We ran PBEsol+D3(BJ) on SrGa2 (space group P6/mmm) and found that its cell volume V (3 atoms) is 72.67 Å³.